Calculated properties

- tetragonal Cu4 Ti1 Zn8 [I4/mmm, #139]: r²SCAN volume scaling exponent of the magnetic moment 3.78
- orthorhombic Ge1 Pd3 Sr4 [Pmm2, #25]: r²SCAN atomic volume 28.4 Å3/atom
- monoclinic Ba3 Ge2 N2 [P2$_{1}$/m, #11]: HSE06+SOC undoped σ/τ along the least conducting axis at 300 K 2.7 ×10¹⁸ per Ω m s, undoped σ/τ along the least conducting axis at 600 K 2.7 ×10¹⁸ per Ω m s, undoped σ/τ along the least conducting axis at 900 K 2.7 ×10¹⁸ per Ω m s
- α-europium(II) metaborate, at 300 K: r²SCAN 100 × F$_{cubic}$/F$_{harmonic}$ at classical thermal displacements 14
- chalcopyrite copper indium telluride, -1.5% biaxial strain in the (110) plane, other dimensions held: PBEsol lowest zone-center optical phonon frequency (negative if imaginary) 44.08 cm-1
- tetragonal As1 Ge5 Te4(103) slab [I4/mmm, #139], terminated by half a layer of Ge over Te and Ge: r2SCAN+rVV10 work function 4.77 eV
- orthorhombic KHgI$_{3}$·H$_{2}$O [Pna2$_{1}$, #33]: r2SCAN+rVV10 effective electron mass in the a direction 0.32 mₑ, electron effective mass along c 0.34 mₑ, electron m* (∥ b) 0.37 mₑ
- Ca2TiSnO6 [Fm-3m]: HSE06+BSE ground-state direct-exciton binding energy 0.800 eV, index of refraction at 589 nm (excitons included) 2.195
- monoclinic B1 Ca2 Ir2 Si2 [C2/m, #12]: r²SCAN C$_{11}$ 164 GPa, C$_{12}$ 60.9 GPa, C$_{13}$ 56.7 GPa, C$_{22}$ 224 GPa, C$_{23}$ 57.9 GPa, C$_{33}$ 188 GPa
- Cs3VO3Se [P21/m]: r2SCAN+rVV10 n(Cs 5p) per atom summed over filled states 5.9, cesium 5p band centre (filled states only, valence band top at zero) -7.51 eV, n(V 3d) per atom summed over filled states 3.1, vanadium 3d band centre (filled states only, valence band top at zero) -3.10 eV, n(O 2p) per atom summed over filled states 4.9, oxygen 2p band centre (filled states only, valence band top at zero) -2.39 eV
- MoSeTe [Pm]: r2SCAN+D3(BJ) atomic volume 23.4 Å3/atom
- tetragonal Ca1 Mg14 Y1 [P4/mmm, #123]: r²SCAN avg. Bader vol. (Ca) 16.6 Å3, avg. Bader vol. (Y) 23.8 Å3, avg. Bader vol. (Mg) 24.7 Å3
- hexagonal Ge3 In6 La7 Ni5 [P$\bar{6}$, #174]: r²SCAN n(In 5s) per atom summed over filled states 1.1, band center ε_5s − E$_{F}$ of occupied In states -5.56 eV, n(In 5p) per atom summed over filled states 2.1, band center ε_5p − E$_{F}$ of occupied In states -2.21 eV, n(Ge 4s) per atom summed over filled states 1.3, band center ε_4s − E$_{F}$ of occupied Ge states -8.43 eV
- tetragonal Cu1 Ti1 V2 [P4mm, #99]: r²SCAN imaginary part of the interband dielectric function at 3 eV 16, imaginary part of the interband dielectric function at 5 eV 10
- monoclinic Br4 I3 S1 V3 [Cm, #8]: r2SCAN+U+rVV10 shifted to the HSE06 gap calculated energy difference ΔE (absorption onset minus band gap) 0.07 eV, direct absorption edge (α = 10 μm⁻¹) 1.61 eV, α at 589 nm (direct transitions only) 11 per μm, limiting efficiency of a 0.5-micrometre-thick solar cell based on the direct absorption spectrum 30.1 %
- tetragonal Mg1 Pd1 Sn2 Sr1 [I$\bar{4}$m2, #119]: r²SCAN absolute value of eQV_zz/h at the magnesium nucleus 1.51 MHz, highest Mg NQR frequency 0.452 MHz, zz component of the Pd electric-field-gradient tensor in its principal axis system 0.24 ×10²¹ V/m², EFG asymmetry (Pd) 0.00, absolute value of eQV_zz/h at the palladium nucleus 3.87 MHz, highest Pd NQR frequency 1.16 MHz
- monoclinic titanium monoxide, gap: HSE06, wavelength: 248, period: 100, width: 30, height: 150: r2SCAN, with independent particles 248 nm refractive index (RI) of the film 1.91, extinction coefficient κ of the film at a wavelength of 248 nm 0.99
- hexagonal WTe$_{2}$ (tungsten ditelluride) [P$\bar{6}$m2, #187], electrons: r2SCAN+SOC (remark: The undoped crystal's own electrons and holes change the coefficient by 10 μV/K or more up to 10¹⁹ per cm³ at 900 K, and the second set's often at heavier doping and lower temperature too. Those values hang on the gap, and on giving electrons and holes the same relaxation time. r2SCAN usually makes a gap too narrow) thermopower S with 1e+18 carriers/cm³ at 600 K -669 uV/K, thermopower S with 1e+19 carriers/cm³ at 600 K -478 uV/K, thermopower S with 1e+20 carriers/cm³ at 600 K -283 uV/K, thermopower S with 1e+21 carriers/cm³ at 600 K -111 uV/K
- cubic Ca1 O6 Ra2 Se1 [Fm$\bar{3}$m, #225]: PET-MAD-S 1.6 (machine-learned potential) compression modulus 111 GPa
- orthorhombic Ga2 In1 P3 [Cmc2$_{1}$, #36], -2.4% biaxial strain in the (100) plane: PBEsol (remark: without LO-TO splitting) ω$_{max}$(Γ) 398 cm-1
- trigonal As2 H2 O6 Zr1 [P$\bar{3}$m1, #164]: OFR2 (remark: doubtful: it includes the strain energy of another functional's geometry) formation enthalpy -1.51 eV/atom
- rhombohedral Fr1 O3 Sb1 [R$\bar{3}$, #148]: r2SCAN+rVV10 C$_{15}$ 5.0 GPa
- Sr2BiCuO6 [C2/m]: r²SCAN n(O 2p) per atom summed over filled states 5.1, oxygen 2p band centre (filled states only, valence band top at zero) -2.10 eV
- cubic Al2 B1 Ir6 [Fm$\bar{3}$m, #225]: r²SCAN wavelength of the reflectance dip 630 nm, R at the reflectance dip 44 %